{"compound": "FeSb2O6", "system": "(100)-oriented film, approx. thickness 9 Å, Se instead of the outermost O", "method": "LDA", "net magnetic moment [μB per atom]": 0.43}
{"compound": "rhombohedral MgPb3S4", "space_group": "R-3m", "system": "neutral magnesium on the sulfur site (Mg_S) (next to 3 Mg and 3 Pb), 32-atom cell, μ_i = μ_i(pure element)", "method": "LDA", "formation energy [eV]": 3.71}
{"compound": "tetragonal PdAuSn", "space_group": "I4mm", "method": "PBEsol", "elastic constant C33 [GPa]": 221.2, "elastic constant C44 [GPa]": 21.09, "Drude plasma energy (mean over directions) [eV]": 7.014, "Drude plasma energy (in the basal plane) [eV]": 7.103, "Drude plasma energy (along c) [eV]": 6.833, "resistivity times mean free path, ρλ (mean over directions) [10⁻¹⁶ Ω m²]": 10.38}
{"compound": "orthorhombic ordered IrGa0.5Al1.5", "space_group": "Pmc21", "method": "r2SCAN", "electrons per atom (filled shells, Al 3p)": 2.1, "band centre from the Fermi level (filled shells, Al 3p) [eV]": -4.41}